DFT results

| Compound | Symmetry | Functional | Computed energy gap including spin-orbit interaction [eV] |
|---|---|---|---|
| WPt12Ga3 | P4/mmm | r2SCAN | 0.00 |